Computed values

[DD-RSH-CAM] orthorhombic calcium scandium oxide (space group #63), zirconium-on-scandium substitution (Zr_Sc) (remark: further charges may be stable): (+/0) thermodynamic transition level above the valence band edge = 5.37 eV, (+/0) thermodynamic transition level below the conduction band edge = 0.54 eV
[r2SCAN with HSE06 band edges] A-type lanthanum sesquioxide, lanthanum self-interstitial (Laᵢ) (remark: further charges may be stable): (4+/3+) thermodynamic transition level above the valence band edge = 0.52 eV, (4+/3+) thermodynamic transition level below the conduction band edge = 4.77 eV, (3+/2+) thermodynamic transition level above the valence band edge = 3.96 eV, (3+/2+) thermodynamic transition level below the conduction band edge = 1.33 eV
[r2SCAN with HSE06 band edges] orthorhombic strontium yttrate (space group #62), yttrium vacancy (V_Y), 4c site (0.08, 0.25, 0.39) (remark: further charges may be stable): (+/2-) thermodynamic transition level above the valence band edge = 0.86 eV, (+/2-) thermodynamic transition level below the conduction band edge = 4.45 eV, (2-/3-) thermodynamic transition level above the valence band edge = 1.90 eV, (2-/3-) thermodynamic transition level below the conduction band edge = 3.41 eV
[r2SCAN+rVV10 with HSE06 band edges] rhombohedral BiInTe₂ (space group #160), nitrogen-on-tellurium substitution (N_Te), on the 3a site, fractional coordinates 0, 0, 0.41 (remark: The perfect crystal gains by a distortion that a defect or a carrier set off in another calculation, so it is probably unstable at 0 K, and these numbers are for the undistorted form): (0/-) thermodynamic transition level above the valence band edge = 0.00 eV, (0/-) thermodynamic transition level below the conduction band edge = 0.15 eV
[r2SCAN+rVV10 with HSE06 band edges] hexagonal La₃CuSnSe₇ (space group #173), zirconium-on-lanthanum substitution (Zr_La): (+/0) thermodynamic transition level above the valence band edge = 1.65 eV, (+/0) thermodynamic transition level below the conduction band edge = 0.53 eV, (0/-) thermodynamic transition level above the valence band edge = 1.73 eV, (0/-) thermodynamic transition level below the conduction band edge = 0.45 eV
[r2SCAN with HSE06 band edges] triclinic Li₄WO₅ (space group #2), oxygen self-interstitial (Oᵢ) (remark: further charges may be stable): (0/2-) thermodynamic transition level above the valence band edge = 3.86 eV, (0/2-) thermodynamic transition level below the conduction band edge = 1.20 eV
[r2SCAN with HSE06 band edges] orthorhombic InSiP₃ (space group #62), interstitial hydrogen atom (Hᵢ): (+/-) thermodynamic transition level above the valence band edge = 0.32 eV, (+/-) thermodynamic transition level below the conduction band edge = 0.19 eV
[r2SCAN with HSE06 band edges] Sr4CaO5 (space group I4/m), Pm on Ca's site (remark: further charges may be stable; 4f levels left out): (+/0) thermodynamic transition level above the valence band edge = 4.87 eV, (+/0) thermodynamic transition level below the conduction band edge = 0.02 eV